Simulation summary

Within r2SCAN, In2Ti4C (I41/amd) is found to have a largest local moment of 0.34 μ_B, a magnetisation μ0M of 0.15 T, a magnitude of the spin polarisation P at the Fermi energy of 34 % and an energy by which FM order is favored over the best competing order of 7 meV per magnetic atom.

Within r²SCAN + SOC, n-type carriers in Pb2O2HI (C2/m) is found to have a Seebeck coefficient (1e+18 cm⁻³ doping, 900 K) of -651 uV/K, a Seebeck coefficient (1e+19 cm⁻³ doping, 900 K) of -454 uV/K, a Seebeck coefficient (1e+20 cm⁻³ doping, 900 K) of -264 uV/K and a Seebeck coefficient (1e+21 cm⁻³ doping, 900 K) of -105 uV/K.

Within HSE06, ZrPd2In (P63/mmc) is found to have a cell volume per atom of 18.5 Å³ per atom.

MnAg2GeTe4 (I-42m) was studied in r²SCAN+rVV10, where its linear pressure coefficient of Eg equals 29.7 meV/GPa, its calculated V(dE_g/dV) equals -1.37 eV, its calculated rate of change of the minimum vertical gap with the natural logarithm of volume equals -1.37 eV, its d ln μ/d ln V of the magnetic moment μ equals 0.13 and its B equals 46.1 GPa.

Within HSE06, ZnGaAlGeP4 (I-4) is found to have a calculated direct band gap of 2.04 eV.

rock-salt YBi (Fm-3m) was studied in HSE06 + SOC, where its σ/τ (undoped, 300 K) equals 140 ×10¹⁸ per Ω m s, its σ/τ (undoped, 600 K) equals 140 ×10¹⁸ per Ω m s and its σ/τ (undoped, 900 K) equals 140 ×10¹⁸ per Ω m s.

Ta3Nb3V2Ir8Ge8 (Pmm2) was studied in r2SCAN, where its E_f equals -0.67 eV atom⁻¹.

Within r²SCAN+rVV10, C17H13CuIN3S (P-1) is found to have a nearest-neighbour bond length d(H–I) of 2.43 Å.

Within r2SCAN, Al9Ca3NaTe16 (P1) is found to have a density ρ of 4.40 g/cm³, an energy above the lowest-energy combination of other phases of 68 meV atom⁻¹ and an atomization energy per atom of 3.43 eV atom⁻¹.

Within r²SCAN+U, rhodonite (MnSiO3) (P-1) (remark: the magnetic order is undecided) is found to have a net spin moment of 0.20 μB/atom.

Within r2SCAN, K4Na2SbBi (P-6m2) (uniaxial strain ∥ [1-100]: -2.4%) is found to have an energy relative to the unstrained structure of 2.198 meV atom⁻¹ and a uniaxial stress (tension positive) of -0.755 GPa.

Pna21 BeSiN2(010) on Fm-3m PbTe(110) was studied in r²SCAN+rVV10, where its interfacial work of separation equals 0.546 J/m², its minimum atom–atom distance between film and substrate equals 2.53 Å and its interface dipole equals 0.809 eV.

RhTaTi2 (P4/mmm) was studied in r2SCAN, where its magnitude of CQ(Ta) equals 1857 MHz, its highest nuclear quadrupole resonance frequency of tantalum equals 398 MHz, its electric field gradient (EFG) Vzz at rhodium nuclei equals -5.12 ×10²¹ V/m² and its Rh quadrupolar asymmetry parameter ηQ equals 0.00.

ReSnS2Se2 (C2/m) was studied in rVV10 (remark: doubtful: it relaxed to a cell whose proportions differ from the given one's by over 8%), where its cell volume per atom equals 23.3 Å³ per atom.

Within r2SCAN, SnScSr (P4/nmm) is found to have a strontium 4d density of states at the Fermi energy per eV per strontium atom of 0.098, a scandium 3d density of states at the Fermi energy per eV per scandium atom of 0.27, a tin 5s density of states at the Fermi energy per eV per tin atom of 0.001 and a tin 5p density of states at the Fermi energy per eV per tin atom of 0.037.

Ti2W7 (P-3m1) was studied in PET-OMat-S (machine-learned potential), where its shear modulus (VRH average) equals 76.54 GPa, its isotropic Young's modulus in the Voigt–Reuss–Hill (VRH) scheme equals 208.1 GPa, its elastic tensor component C11 equals 345.7 GPa, its elastic tensor component C12 equals 196.0 GPa, its elastic tensor component C13 equals 197.5 GPa and its elastic tensor component C33 equals 353.0 GPa.